First-principles data

We ran r²SCAN on HfZrCSb (P6_3mc) and found that its resistivity at 300 K is 25 μΩ cm. When Ag5ZnGa8 (I-4) is calculated with r²SCAN, the electrons per atom (filled shells, Ga 4p) is 2.2 and the band centre from the Fermi level (filled shells, Ga 4p) is -3.75 eV. When LaVO4 (P21/c) is calculated with r²SCAN, the rms displacement at 298 K (O, a) is 0.102 Å, the rms displacement at 298 K (O, b) is 0.105 Å and the rms displacement at 298 K (O, c) is 0.103 Å. When a substitutional Co impurity at the Ni site (Co_{Ni}) (next to 12 Ni) in Ni7Sn (Fm-3m) (substitution level 1/28) is calculated with r²SCAN, the density of states within about 0.4 eV of the Fermi level is 0.964 states/eV per atom, the spin polarisation near the Fermi level is -62.72 %, the net spin moment of the cell is 16.04 μB and the largest spin moment on one atom is 2.205 μB. When Sc5AgS8 (F-43m) is calculated with r2SCAN+SOC, the formation energy is -2.0 eV/atom. We ran r2SCAN+U on Cu5VO6(AsO4) (P2_1/c) (remark: the magnetic order is undecided) and found that its largest atomic moment is 0.71 μB, its magnetisation is 0.06 T and its lead of parallel spins over the best other order is -8 meV per magnetic atom. We ran rVV10 on GdPdBi (F-43m) and found that its bulk modulus is 74 GPa. We ran r²SCAN on the (0 0 1) surface of Ti4W (P2_1/m) (6.9 Å thick layer) and found that its density of states within about 0.2 eV of the Fermi level is 1.332 states/eV per atom. When Cs4TlI4Cl (I4) (-1.6% axial strain in the [100] direction) is calculated with PET-OMAD-S (machine-learned potential), the lowest optical phonon at the zone centre (negative if imaginary) is 19.51 cm⁻¹. We ran r2SCAN+rVV10 on RbPu2Cl5 (I4/mcm) and found that its magnetic moment is 1.5 μB/atom. We ran r2SCAN shifted to the HSE06 gap on K4BiSc3O8 (R-3m) and found that its onset of direct absorption at 1 per μm is 4.11 eV, its calculated onset above band gap is 0.62 eV, its onset of direct absorption at 10 per μm is 4.11 eV, its direct absorption at 589 nm is 0.00 per μm and its efficiency of an ideal solar cell 0.5 μm thick by direct absorption is 0.0 %. When Ba2Zr3O8 (C2/m) is calculated with r²SCAN, the hole mass (at 26° from the normal to the bc plane) is 2.3 m_e, the hole mass (along b) is 3.0 m_e and the hole mass (at 26° from c) is 11 m_e.